{"compound": "Cu2Ta4O11", "space_group": "No. 14", "method": "r²SCAN+U", "cell volume [Å³]": 836.4, "number of formula units Z": 4}
{"compound": "Ca16Cr15SeO48", "space_group": "No. 2", "method": "r²SCAN+U", "conventional cell volume [Å³]": 842.4, "number of formula units Z": 1}
{"compound": "BiSb3SeTe5", "space_group": "No. 8", "method": "LDA", "cell volume V [Å³]": 607.5, "number of formula units Z": 2}
{"compound": "Na3Ba(NO3)4", "space_group": "No. 155", "method": "r2SCAN", "cell volume V (hexagonal axes, Z = 3) [Å³]": 814.8}
{"compound": "InGa4Al2Sb7", "space_group": "R3m", "method": "PET-OMAD-S (machine-learned potential)", "volume of the conventional unit cell (hexagonal axes, 42 atoms) [Å³]": 1241}
{"compound": "rock-salt InAs", "space_group": "No. 225", "method": "PBEsol", "unit cell volume [Å³]": 180.6, "number of atoms in the cell": 8, "volume per atom [Å³]": 22.57}
{"compound": "TiWIr3Ni3", "space_group": "No. 25", "method": "PET-OMat-S (machine-learned potential)", "unit cell volume (8 atoms) [Å³]": 107.1}
{"compound": "BaEuSi", "space_group": "No. 62", "method": "r2SCAN", "cell volume (12 atoms) [Å³]": 408.8, "volume per atom [Å³]": 34.07}
{"compound": "Hf2Zr2CN3", "space_group": "No. 65", "method": "GAM", "unit cell volume (16 atoms) [Å³]": 194.5}
{"compound": "Sr4In2PN", "space_group": "No. 38", "method": "r2SCAN", "unit cell volume [Å³]": 482.1, "number of formula units Z": 2}
{"compound": "NiFe", "space_group": "No. 187", "method": "WC", "unit-cell volume [Å³]": 21.69, "number of atoms in the cell": 2, "volume per atom [Å³]": 10.84}
{"compound": "LiZn2GaO4", "space_group": "No. 7", "method": "r2SCAN", "volume of the unit cell (Z = 2) [Å³]": 179.7}
{"compound": "Cs4Li4SeS3", "space_group": "Cm", "method": "PET-MAD-S 1.6 (machine-learned potential)", "volume of the unit cell [Å³]": 867.1, "number of formula units Z": 2, "volume per atom [Å³]": 36.13}
{"compound": "NaMnSi2O6", "space_group": "No. 15", "method": "r2SCAN", "cell volume [Å³]": 424.0, "number of atoms in the cell": 40}
{"compound": "Be4Si3GeAs4P4", "space_group": "No. 8", "method": "SevenNet-0 (machine-learned potential)", "volume of the conventional unit cell [Å³]": 580.9, "number of atoms in the cell": 32}
{"compound": "HfZrNbTe6", "space_group": "No. 156", "method": "rev-vdW-DF2", "conventional cell volume (9 atoms) [Å³]": 266.7}
{"compound": "HfNbRu2", "space_group": "Fm-3m", "method": "r2SCAN", "unit-cell volume (Z = 4) [Å³]": 260.5}
{"compound": "Na3RhO4", "space_group": "No. 139", "method": "PBEsol", "unit cell volume [Å³]": 211.9, "number of atoms in the cell": 16, "volume per atom [Å³]": 13.24}
{"compound": "Ti4Ta2PbC4Sb3", "space_group": "P-3m1", "method": "PBEsol", "unit cell volume (Z = 2) [Å³]": 476.0}
{"compound": "Ti5VN8", "space_group": "No. 216", "method": "r2SCAN", "volume of the conventional unit cell (56 atoms) [Å³]": 595.8}
{"compound": "AlSbO4", "space_group": "P2/c", "method": "r²SCAN+rVV10", "volume of the conventional unit cell (Z = 2) [Å³]": 119.2, "volume per atom [Å³]": 9.930}
{"compound": "In3WN5", "space_group": "P-1", "method": "r2SCAN", "unit cell volume (Z = 2) [Å³]": 305.6, "volume per atom [Å³]": 16.98}
{"compound": "In5P2As3", "space_group": "R3m", "method": "PBEsol", "unit cell volume (hexagonal axes) [Å³]": 811.3, "number of formula units Z": 3}
{"compound": "Sn6PdSe2", "space_group": "P-62m", "method": "PET-OMat-S (machine-learned potential)", "unit cell volume [Å³]": 231.8, "number of atoms in the cell": 9}